r2SCAN meta-GGA predicts that melilite-type Ca2Ge2O7Zn has a ρ of 4.10 g/cc, an energy above the convex hull of competing phases of 29 meV atom⁻¹ and a cohesive energy of 5.13 eV per atom.

r2SCAN meta-GGA predicts that Al5Mn3 in I4/mmm has a ρ of 4.42 g/cc, a cohesive energy of 3.74 eV per atom and a DOS at the Fermi level of 0.285 per eV per atom.

r2SCAN meta-GGA gives La2Ni5B4 in C2/m a ρ of 7.34 g/cc, an energy above the convex hull of competing phases of 3 meV atom⁻¹, a cohesive energy of 5.56 eV per atom and a DOS at the Fermi level of 0.42 per eV per atom.

r2SCAN meta-GGA gives C4O4Ra in I4_1/a a ρ of 4.40 g/cc, an energy above the convex hull of competing phases of 357 meV atom⁻¹ and a cohesive energy of 6.01 eV per atom.

r2SCAN meta-GGA gives F3Ni in R-3 a ρ of 4.52 g/cc, an energy above the convex hull of competing phases of -109 meV atom⁻¹ and a cohesive energy of 3.77 eV per atom.

r2SCAN meta-GGA predicts that BeGeN2 in P-4m2 has a ρ of 4.95 g/cc, an energy above the convex hull of competing phases of 6 meV atom⁻¹ and a cohesive energy of 5.08 eV per atom.

r2SCAN+rVV10 predicts that Br5Rb in P4bm has a ρ of 4.08 g/cc and a cohesive energy of 2.07 eV per atom.

r2SCAN+rVV10 predicts that As4Be4LiRb3 in P2_1/m has a ρ of 3.31 g/cc, an energy above the convex hull of competing phases of 62 meV atom⁻¹ and a cohesive energy of 3.16 eV per atom.

DFT (PBE) gives FeSi3Zr in Cmmm a ρ of 5.02 g/cc, an energy above the convex hull of competing phases of 109 meV atom⁻¹, a cohesive energy of 5.49 eV per atom and a DOS at the Fermi level of 0.60 per eV per atom.

r2SCAN meta-GGA predicts that BaNi6Sb2 in Cmcm has a ρ of 7.89 g/cc, an energy above the convex hull of competing phases of 222 meV atom⁻¹, a cohesive energy of 4.01 eV per atom and a DOS at the Fermi level of 0.82 per eV per atom.

r2SCAN+U+rVV10 predicts that Br2Fe in I-42d has a ρ of 4.03 g/cc. When Br2Fe (P-3m1) is measured, the density is 4.636 g/cm³ (298 K).

r2SCAN meta-GGA gives H2Mg2Pt in I4/mmm a ρ of 6.65 g/cc, an energy above the convex hull of competing phases of 190 meV atom⁻¹, a cohesive energy of 3.09 eV per atom and a DOS at the Fermi level of 0.22 per eV per atom.

r2SCAN meta-GGA gives CdMg3 in P6_3/mmc a ρ of 3.60 g/cc, an energy above the convex hull of competing phases of -20 meV atom⁻¹, a cohesive energy of 1.63 eV per atom and a DOS at the Fermi level of 0.28 per eV per atom.

r2SCAN meta-GGA predicts that cubic perovskite CsCaCl3 in Pm-3m has a ρ of 2.93 g/cc, an energy above the convex hull of competing phases of -22 meV atom⁻¹ and a cohesive energy of 3.95 eV per atom. Measurements on it find a density of 2.9 g/cm³.

r2SCAN+rVV10 gives RbBCl4 in I41/a a ρ of 2.49 g/cc, an energy above the convex hull of competing phases of 43 meV atom⁻¹ and a cohesive energy of 3.64 eV per atom.

DFT (PBE) gives B2Os4ReTaW2 in P4/mbm a ρ of 18.62 g/cc, an energy above the convex hull of competing phases of 168 meV atom⁻¹, a cohesive energy of 8.01 eV per atom and a DOS at the Fermi level of 0.36 per eV per atom.